DFT results

crystal & symmetry & theory & remark & result \\
\hline
In3CrCl6 & R-3c & r²SCAN+U+rVV10 & - & total magnetic moment per formula unit 3.0 μB \\
AsCuF5 & C2/c & HSE06+D3 & not the ground state & magnetic moment 1.00 μB/formula unit \\
Ag2FePd3 & P4/mmm & r2SCAN & another spin order may be lower & magnetic moment 3.95 μB/formula unit \\
NaLiMnI2Br2 & C2 & PBE0-1/3 & another spin order may be lower & total magnetic moment 5.00 μB/formula unit \\
Hf2SnN MAX phase & P63/mmc & r2SCAN & - & total magnetic moment 0.00 μB/formula unit \\
Sb2Ti & I4/mcm & r2SCAN & - & total magnetic moment 0.00 μB per formula unit \\
Ca3GaPt2 & Fd-3m & r2SCAN & - & net moment 0.53 μB/formula unit \\
IrLuOSe2 & P-3m1 & vdW-DF-cx & - & magnetic moment 0.00 μB per formula unit \\
BeNi & P213 & r2SCAN & - & total spin moment 0.00 μB/formula unit \\
S3V & P21/m & r²SCAN+rVV10 & - & total spin moment 0.00 μB per formula unit \\
AlCo6InN2 & P4/mmm & PBE & another spin order may be lower & net magnetic moment 4.60 μB/formula unit \\
Ti5Bi4 & I4/m & r2SCAN & - & total spin moment per formula unit 5.50 μB \\